Compound & Space group & Case & Method & Result \\
\hline
CuPdLaCa & F$\bar{4}$3m & lutetium at the lanthanum position (Lu$_{\mathrm{La}}$), 1 of 8 replaced & r2SCAN+SOC & mean density of states in a window of roughly ±0.4 eV centred on E$_F$ 0.614 states/eV per atom \\
CuZnPt$_2$Ba$_4$Sb$_4$ & Imm2 & uniaxially strained by -3% along [001] & BEEF-vdW & mean density of states in a window of roughly ±0.4 eV centred on E$_F$ 0.255 states/eV per atom; strain-induced change in total energy 6.909 meV/atom; σ$_{uniaxial}$ (tensile > 0) -2.436 GPa \\
HfIrSi & Pnma & - & HSE & mean density of states in a window of roughly ±0.4 eV centred on E$_F$ 0.408 states/eV per atom \\
Ga$_3$In$_4$As$_2$Sb$_5$ & P1 & neutral missing indium atom (v$_{\mathrm{In}}$) (site 2 of 4), 28-atom supercell & GGA-PBEsol & mean density of states in a window of roughly ±0.4 eV centred on E$_F$ 0.463 states/eV per atom \\
PtRhIr$_2$Ca$_4$N$_4$ & Fmmm & - & BLYP & mean density of states in a window of roughly ±0.4 eV centred on E$_F$ 0.356 states/eV per atom \\
NiRhLaSi$_2$ & I$\bar{4}$m2 & copper at the nickel position (Cu$_{\mathrm{Ni}}$), 1 of 5 replaced & r²SCAN & mean density of states in a window of roughly ±0.4 eV centred on E$_F$ 0.728 states/eV per atom \\
Cu$_3$Rh$_3$Ir & P6$_3$/m & neutral missing iridium atom (v$_{\mathrm{Ir}}$), 28-atom supercell & mBEEF & mean density of states in a window of roughly ±0.4 eV centred on E$_F$ 0.995 states/eV per atom \\
Co$_8$W$_2$NbTa & P3m1 & uniaxially strained by -1.5% along [1$\bar{1}$00] & MS1 & mean density of states in a window of roughly ±0.4 eV centred on E$_F$ 1.285 states/eV per atom \\
RuAlMo$_4$N$_2$ & P$\bar{6}$m2 & superlattice period 2 + 2 & rMS-RPBEl & mean density of states in a window of roughly ±0.4 eV centred on E$_F$ 0.653 states/eV per atom \\
LaB8 & P6/mmm & - & GGA-PBEsol & mean density of states in a window of roughly ±0.4 eV centred on E$_F$ 0.398 states/eV per atom; highest Gamma-point phonon wavenumber of the calculated cell 846.5 cm-1 \\
Ni$_3$Mn$_2$CoW$_6$ & P4mm & - & r²SCAN & mean density of states in a window of roughly ±0.4 eV centred on E$_F$ 0.759 states/eV per atom; spin polarization near the Fermi level -7.94 %; highest spin moment of any atom 2.381 Bohr magnetons \\
Hf$_2$Te & C2/m & - & r²SCAN & mean density of states in a window of roughly ±0.4 eV centred on E$_F$ 0.667 states/eV per atom \\
PuTe2 & P4/nmm & - & HSE & mean density of states in a window of roughly ±0.4 eV centred on E$_F$ 0.246 states/eV per atom; spin polarization near the Fermi level 62.27 %; highest spin moment of any atom 4.912 Bohr magnetons \\
AlFe$_5$Ti$_6$ & Immm & at a pressure of 12 GPa & r²SCAN & mean density of states in a window of roughly ±0.4 eV centred on E$_F$ 0.643 states/eV per atom \\
FeMn$_3$Nb$_4$ & Pmmm & - & BEEF-vdW & mean density of states in a window of roughly ±0.4 eV centred on E$_F$ 0.662 states/eV per atom; spin polarization near the Fermi level 26.73 %; highest spin moment of any atom 1.016 Bohr magnetons \\
CuTiAu$_4$ & Amm2 & superlattice period 1 + 1 & mBEEF & mean density of states in a window of roughly ±0.4 eV centred on E$_F$ 0.560 states/eV per atom; spin polarization near the Fermi level 27.22 %; highest spin moment of any atom 0.798 Bohr magnetons \\